Calculated properties

Task: estimate the PBEsol result for In5GaP4Sb2 in C222.
Answer: compression modulus 58 GPa